Calculated properties

Cr2HfZr2S8 in C2/m
functional: PBEsol
mean Cr-site bond distance (CN = 5): 2.374 Å